{"formula": "Ga₂MgBa₂P₄", "sg": "#12", "xc": "DFT-r2SCAN", "B/G ratio": 1.75, "longitudinal wave speed cL [km s⁻¹]": 4.64, "transverse wave speed cT [km s⁻¹]": 2.64, "Debye-averaged speed of sound [km s⁻¹]": 2.93, "Debye temperature θD [K]": 304, "κL,min [W m⁻¹ K⁻¹]": 0.67}
{"formula": "SiO2", "sg": "P21/c", "xc": "DFT-r2SCAN", "CBM effective mass [mₑ]": 0.54, "expt.": "SiO2 (amorphous): electron mass = 0.5 m_e (film, tunnelling effective mass, thermally grown thin oxide, Fowler-Nordheim tunnelling)"}
{"formula": "Ga₃O₃N", "sg": "#166", "xc": "DFT-HSE06", "computed minimum direct band gap [eV]": 3.43, "computed SOC-corrected band gap [eV]": 3.43}
{"formula": "boron monosulfide", "sg": "#160", "xc": "r2SCAN+rVV10", "B 2p electron count per atom (filled states)": 2.4, "S 3p electron count per atom (filled states)": 4.1, "band center ε_3p − E_VBM of occupied S states [eV]": -4.81}
{"formula": "PtLa₆Se₅", "sg": "#12", "xc": "r2SCAN+rVV10", "reflectivity for light of wavelength 450 nm [%]": 21, "reflectivity for light of wavelength 550 nm [%]": 14, "reflectivity for light of wavelength 633 nm [%]": 34, "reflectivity for light of wavelength 650 nm [%]": 39}
{"formula": "(C₈H₁₄N₂)Br₂", "sg": "#2", "xc": "r2SCAN+rVV10", "Br 4p electron count per atom (filled states)": 5.7, "band center ε_4p − E_VBM of occupied Br states [eV]": -0.57}
{"formula": "C₆H₈O₆", "sg": "#4", "xc": "r2SCAN+rVV10 shifted to the HSE06 gap", "589 nm refractive index along an indicatrix axis inclined at 16° to a": 1.59, "principal refractive index at 589 nm (axis inclined 19° to c)": 1.64, "b-axis refractive index at 589 nm": 1.65}
{"formula": "Ca₃SrS₄", "sg": "#65", "case": "mobile holes (h⁺)", "xc": "r2SCAN + SOC", "maximum power factor per unit relaxation time (PF/τ) at 300 K [×10¹⁰ W/(m K² s)]": 9.5, "maximum power factor per unit relaxation time (PF/τ) at 600 K [×10¹⁰ W/(m K² s)]": 31, "maximum power factor per unit relaxation time (PF/τ) at 900 K [×10¹⁰ W/(m K² s)]": 53}
{"formula": "ScSbSe₃", "sg": "#11", "case": "-0.8% isotropic strain within the (001) plane", "xc": "LAK", "CBM effective mass [mₑ]": 0.75}
{"formula": "RbCsSiTeSeS", "sg": "#12", "xc": "DFT-HSE06", "computed minimum direct band gap [eV]": 3.08, "computed SOC-corrected band gap [eV]": 2.85, "computed direct gap Eg,dir with spin-orbit coupling included [eV]": 2.97}
{"formula": "SnPd₃Ca₃", "sg": "#63", "xc": "DFT-r2SCAN", "computed SOC-corrected band gap [eV]": 0.00}
{"formula": "La₂OS₂", "sg": "#72", "xc": "r2SCAN+D3(BJ)-ATM", "hole effective mass mh* harmonically averaged over directions [mₑ]": 0.632}
{"formula": "Rb2Pu3ZrO12", "sg": "Cm", "xc": "DFT-r2SCAN", "effective density of states for holes at T = 300 K [cm^-3]": 3.9e+20, "energy offset ΔE to the next same-spin valence band [eV]": 0.10, "energy distance to the opposite-spin VBM [eV]": 1.12}
{"formula": "Mg2Zn6S7Se", "sg": "Cm", "case": "neutral Mg vacancy (site 2 of 2), 32-atom cell, from the pure elements", "xc": "DFT-r2SCAN", "E_f [eV]": 5.99}
{"formula": "Hf₃C₂N", "sg": "#71", "xc": "PBEsol + SOC", "a-axis plasma energy [eV]": 5.6, "b-axis plasma energy [eV]": 6.0, "plasma energy along the c axis [eV]": 5.5}
{"formula": "Tm₅Si₂Sb₂", "sg": "#64", "xc": "DFT-r2SCAN", "Vzz at the Si nucleus [×10²¹ V/m²]": 2.42, "ηQ(Si)": 0.22, "Vzz at the Sb nucleus [×10²¹ V/m²]": -2.96, "ηQ(Sb)": 0.74, "magnitude of CQ(Sb) [MHz]": 38.9, "highest pure quadrupole resonance frequency of antimony [MHz]": 10.7}
{"formula": "disodium disilicate", "sg": "#14", "case": "at T = 600 K", "xc": "DFT-r2SCAN", "median group velocity vg of the heat carriers in the direction of maximum thermal conductivity [km s⁻¹]": 2.5, "median lifetime of phonons carrying heat along the best-conducting direction [ps]": 1.5}
{"formula": "FePd3Cu", "sg": "Cmcm", "xc": "DFT-r2SCAN", "V/N [Å³/atom]": 13.8}
{"formula": "trigonal HfS₂(0001)/InSe(0001) (P6₃/mmc), fit 2", "xc": "r2SCAN+rVV10 with HSE06 band edges", "band offset VBM(HfS₂) − VBM(InSe) [eV]": -0.978, "band offset CBM(HfS₂) − CBM(InSe) [eV]": -0.253}
{"formula": "Ni₉ZrLa₂", "sg": "#166", "xc": "DFT-r2SCAN", "Ni 3d electron count per atom (filled states)": 8.8, "band center ε_3d − EF of occupied Ni states [eV]": -1.93}
{"formula": "CdPrCsS₃", "sg": "#63", "xc": "DFT-r2SCAN", "remark": "4f moments left out", "magnetic moment [μB/atom]": 0.00}
{"formula": "amorphous silicon aluminum calcium oxide (Si₀.₆₆Al₀.₂₂Ca₀.₁₂O₁.₇₇)", "xc": "r2SCAN+rVV10", "remark": "a learned potential made the glass; the cells have voids", "harmonic heat capacity at 100 K [J/(g K)]": 0.271, "harmonic heat capacity at 150 K [J/(g K)]": 0.424, "harmonic heat capacity at 200 K [J/(g K)]": 0.552, "harmonic heat capacity at 250 K [J/(g K)]": 0.657, "harmonic heat capacity at 300 K [J/(g K)]": 0.744, "harmonic heat capacity at 400 K [J/(g K)]": 0.874}
{"formula": "La2MgVO6", "sg": "P21/c", "xc": "r2SCAN+U", "largest sphere-integrated spin magnetisation [Bohr magnetons]": 0.77, "energy of the lowest competing magnetic order relative to the lowest altermagnetic order [meV per magnetic atom]": -2.5}
{"formula": "dipotassium hexabromoosmate", "sg": "#12", "xc": "DFT-HSE06", "computed minimum direct band gap [eV]": 1.50}